DFT results

Compound, Space group, Theory, Remark, Electronic thermal conductivity from the Wiedemann–Franz law at 300 K [W/(m·K)], K/μ, Longitudinal sound velocity [km/s], Shear sound velocity [km/s], Average elastic wave velocity vm [km/s], θ_Debye [K], Minimal lattice thermal conductivity (k_min) [W/(m·K)]
NbFeP, Pnma, r2SCAN meta-GGA, "metallic, and in good metals electrons carry most of the heat", 15, 1.77, 7.67, 4.36, 4.85, 621, 1.7